## Pd₂LaSb (#166)
PBEsol results
orientation-averaged ρλ product: 16.60 10⁻¹⁶ Ω m²
ρλ perpendicular to the c-axis: 14.11 10⁻¹⁶ Ω m²
ρ0λ along c: 25.66 10⁻¹⁶ Ω m²
Hill-averaged Poisson ratio: 0.352
polycrystalline longitudinal elastic wave velocity vl: 3.756 km/s
aggregate shear-wave velocity VS: 1.794 km/s